Within DFT-PBEsol, B5P2AsBiSb (space group P1) is found to have a bulk modulus of 130 GPa.